Computed values

Formula & Symmetry & Functional & Unit cell volume [Å³] & Number of atoms in the cell \\
\hline
PbFe$_{4}$As$_{10}$O$_{22}$ & P$\bar{1}$, no. 2 & r²SCAN+U+rVV10 & 1091 & 74 \\